high-temperature tetragonal La2NiO4, La 3d5/2 core electrons by HSE06 => core-electron binding energy (CEBE) measured from the VB top 827.03 eV
K2Li4BiAs (Pmm2) by PET-MAD-S 1.6 (machine-learned potential) (remark: without LO-TO splitting) => top zone-centre optical mode 424 cm⁻¹
Ra2PoO4 (I4/mmm) by r²SCAN => conduction-band effective mass parallel to the ab plane 0.12 m_e, electron effective mass along [001] 0.60 m_e
CeRh (Cmcm) by r²SCAN => small-sphere absorption in water over the 400–700 nm range 9.8 μm²/μm³, small-sphere absorption in water over the 700–1350 nm range 4.5 μm²/μm³
Ba2SiS4 (Pnma), holes by r2SCAN+SOC => S at carrier concentration 1e+18 cm⁻³ and T = 300 K 676 μV/K, S at carrier concentration 1e+19 cm⁻³ and T = 300 K 478 μV/K, S at carrier concentration 1e+20 cm⁻³ and T = 300 K 282 μV/K, S at carrier concentration 1e+21 cm⁻³ and T = 300 K 103 μV/K
Ba2Au15Sn2 (R-3m) by r²SCAN => small-sphere absorption in water over the 400–700 nm range 23 μm²/μm³, small-sphere absorption in water over the 700–1350 nm range 4.2 μm²/μm³
C12H21NO (P21) by r2SCAN+rVV10 => second-order elastic constant C46 1.2 GPa
TiSn3S8 (R-3m), -2% biaxial strain parallel to (11-20) by MACE-MPA-0 (machine-learned potential) => E(ε) − E(0) 5.916 meV/atom, average in-plane stress (tensile positive) -2.124 GPa